Q: What does r2SCAN+rVV10 with HSE06 band edges give for ZnIn2Se4(100) (I-4) on ZnSe(100) (F-43m), coincidence cell 2?
A: The valence band offset E_v(film) − E_v(substrate) is -0.126 eV and the conduction band offset E_c(film) − E_c(substrate) is -0.652 eV.

Task: estimate the r2SCAN+rVV10 with HSE06 band edges result for AlAsO4(01-12) (P3_121) on Al2O3(01-12) (R-3c).
Answer: valence band offset E_v(film) − E_v(substrate) -0.482 eV and conduction band offset E_c(film) − E_c(substrate) -2.45 eV

Q: What does r2SCAN+rVV10 with HSE06 band edges give for I-42d CuInSe2(110) on P63/mmc SrCuAs(10-12)?
A: The valence band offset E_v(film) − E_v(substrate) is -0.89 eV and the conduction band offset E_c(film) − E_c(substrate) is -0.68 eV.

Q: What does r2SCAN+rVV10 with HSE06 band edges give for Te(10-10) (P3_121) on LaSF(001) (P4/nmm)?
A: The valence band offset E_v(film) − E_v(substrate) is 2.23 eV and the conduction band offset E_c(film) − E_c(substrate) is 0.289 eV.

Task: estimate the r2SCAN+rVV10 with HSE06 band edges result for HfO2(101) (P4_2/nmc) on Hf2N2S(0001) (P-3m1).
Answer: valence band offset E_v(film) − E_v(substrate) -2.15 eV and conduction band offset E_c(film) − E_c(substrate) 2.41 eV

Task: estimate the r2SCAN+rVV10 with HSE06 band edges result for PtP2(100) (Pa-3) on Ge(100) (Fd-3m).
Answer: valence band offset E_v(film) − E_v(substrate) -0.67 eV and conduction band offset E_c(film) − E_c(substrate) 0.42 eV

Task: estimate the r2SCAN+rVV10 with HSE06 band edges result for Na2S5(110) (Pnma) on Si(110) (Fd-3m), coincidence cell 3.
Answer: valence band offset E_v(film) − E_v(substrate) -1.05 eV and conduction band offset E_c(film) − E_c(substrate) 0.610 eV

Q: What does r2SCAN+rVV10 with HSE06 band edges give for Ga2O3(0001) (R-3c) on BaMg2Bi2(0001) (P-3m1)?
A: The valence band offset E_v(film) − E_v(substrate) is -4.22 eV and the conduction band offset E_c(film) − E_c(substrate) is -0.157 eV.

Task: estimate the r2SCAN+rVV10 with HSE06 band edges result for AgLaOS(001) (P4/nmm) on BaTiO3(11-20) (R3m).
Answer: valence band offset E_v(film) − E_v(substrate) 2.35 eV and conduction band offset E_c(film) − E_c(substrate) 1.08 eV

Task: estimate the r2SCAN+rVV10 with HSE06 band edges result for Si(110) (Fd-3m) on ZnS(110) (F-43m).
Answer: valence band offset E_v(film) − E_v(substrate) 1.69 eV
In the lab, the interface of Si with ZnS shows a valence band offset of 0.7 eV (in size, (111) face).

Q: What does r2SCAN+rVV10 with HSE06 band edges give for SiC(100) (F-43m) on RuSe2(100) (Pa-3)?
A: The valence band offset E_v(film) − E_v(substrate) is -0.557 eV and the conduction band offset E_c(film) − E_c(substrate) is 0.441 eV.

Q: What does r2SCAN+rVV10 with HSE06 band edges give for Cs2HgO2(001) (I4/mmm) on Ge4As2Te7(0001) (R-3m)?
A: The valence band offset E_v(film) − E_v(substrate) is -0.45 eV and the conduction band offset E_c(film) − E_c(substrate) is 2.79 eV.